DFT results

CaSc2Si2O8 [P-3c1] by PBE => unit cell volume 387.5 Å³, number of atoms in the cell 26